Simulation summary

fluorite thorium dioxide by revTPSS -> bulk modulus 196 GPa; vs measured: bulk modulus 193 GPa (fluorite)